Within r2SCAN, RbMnAtO₆ [P312, No. 149] is found to have an electrons per atom (filled shells, Rb 4p) of 6.0, a band centre from the valence band top (filled shells, Rb 4p) of -7.94 eV, an electrons per atom (filled shells, Mn 3d) of 4.8, a band centre from the valence band top (filled shells, Mn 3d) of -2.73 eV, an electrons per atom (filled shells, At 6p) of 1.6 and a band centre from the valence band top (filled shells, At 6p) of -5.45 eV. C14H21NO [P21] was studied in r²SCAN+rVV10, where its mean Bader charge (C) equals 0.15 e, its mean Bader charge (H) equals 0.01 e, its mean Bader charge (O) equals -1.21 e and its mean Bader charge (N) equals -1.06 e. Within r²SCAN+rVV10, Au₂Cl₁₃ [P1̄, No. 2] is found to have a formation energy of -0.29 eV per atom. KIn3I4 [Cmmm] was studied in r²SCAN-L, where its calculated smallest direct gap equals 1.712 eV. Within r2SCAN, La₅Mg₂Al [I4/mmm, No. 139] is found to have a volume of 31.6 Å³ per atom. Within r²SCAN+U, double perovskite Ca₂NiWO₆ is found to have a hole mass (at 14° from the normal to the ab plane) of 3.5 m_e, a hole mass (along b) of 5.9 m_e and a hole mass (at 14° from a) of 6.6 m_e. Sr₂InNbO₆ [P2₁/c, No. 14] was studied in r2SCAN, where its electron density of states mass equals 1.6 m_e, its effective density of conduction states at 300 K equals 5e+19 per cm³, its distance to the next conduction band equals 0.00 eV, its hole mass equals 2.9 m_e, its hole density of states mass equals 7.2 m_e and its effective density of valence states at 300 K equals 4.8e+20 per cm³. Within r²SCAN+rVV10, Ba₂BiFeSe₅ [Pnma, No. 62] is found to have an electrons per atom (filled shells, Ba 5p) of 6.0, a band centre from the valence band top (filled shells, Ba 5p) of -12.46 eV, an electrons per atom (filled shells, Bi 6s) of 1.9, a band centre from the valence band top (filled shells, Bi 6s) of -10.30 eV, an electrons per atom (filled shells, Bi 6p) of 2.3 and an electrons per atom (filled shells, Fe 3d) of 6.3. TlAgV2O6 [C2/c] was studied in r2SCAN, where its mean Bader basin volume (Tl) equals 27.0 Å³, its mean Bader basin volume (Ag) equals 17.7 Å³, its mean Bader basin volume (V) equals 7.8 Å³ and its mean Bader basin volume (O) equals 15.8 Å³. LuPdGa [Pnma, No. 62] was studied in r2SCAN, where its field gradient Vzz (Lu) equals 4.92 ×10²¹ V/m², its field gradient's asymmetry (Lu) equals 0.71, its quadrupole coupling size (Lu) equals 415 MHz, its highest NQR line (Lu) equals 84.2 MHz, its field gradient Vzz (Pd) equals 11.0 ×10²¹ V/m² and its field gradient's asymmetry (Pd) equals 0.32. LiGdCu₂As₂ [P3̄m1, No. 164] was studied in r2SCAN, where its site moments (Gd) equals 7.02 μB and its site moments (As) equals -0.03 μB. CaSF [C2/m, No. 12] was studied in HSEsol+SOC, where its calculated band gap equals 3.06 eV. Within r2SCAN, ScZr2Sb [Cmcm] is found to have a unscreened plasma energy of free electrons of 2.67 eV, a least unscreened plasma energy over polarisations of 2.19 eV, a lowest plasmon of 16.55 eV, a sunlight absorbed by an opaque piece of 47 %, a daylight through a 10 nm film of 29 % and a width of hyperbolic range of 0.00 eV. TlPuS₂ [R3̄m, No. 166] was studied in r²SCAN+rVV10, where its electron effective mass equals 11.00 electron masses. MnNi4Si4Ge2 [C2] was studied in LDA (remark: doubtful: it includes the strain energy of another functional's geometry), where its energy of mixing from MnNi4Ge6 and MnNi4Si6 in the I-42m structure equals 8.577 meV/atom. Ruthenium interstitial migration in BN (zinc-blende, charge state +2) was studied in RPA+ on r²SCAN's orbitals (remark: this method missed its lab check), where its migration barrier (in all three dimensions) equals 3.61 eV.